First-principles data

Compound & Space group & Theory & Formation energy [eV per atom] \\
\hline
ScCuSO & R3m, no. 160 & MACE-MPA-0 (machine-learned potential) & -1.76 \\
EuGeS$_{3}$ & P$\bar{1}$, no. 2 & r²SCAN+rVV10 & -1.25 \\